[r2SCAN] tetragonal PZT 50/50 (I4mm): volume of the conventional unit cell (20 atoms) = 271.3 Å³, volume per atom = 13.56 Å³
[r2SCAN] tetragonal ReGaGe (I4mm): volume of the conventional unit cell = 86.46 Å³, number of atoms in the cell = 6